Simulation summary

With a dielectric-dependent hybrid + spin-orbit coupling, we obtain for PbSn0.5Ti0.5O3/KTaO3 on SrSnO3(001) (remark: this method failed a lab check: barrier for electrons) a conduction-band offset (KTaO<sub>3</sub> minus PbSn<sub>0.5</sub>Ti<sub>0.5</sub>O<sub>3</sub>) of -0.221 eV.
With r2SCAN+U, we obtain for KNpPuBr<sub>6</sub> (P-31c, trigonal) a calculated E<sub>g</sub> (direct) of 0.61 eV and a calculated electronic band gap E<sub>g</sub> with SOC included of 0.47 eV.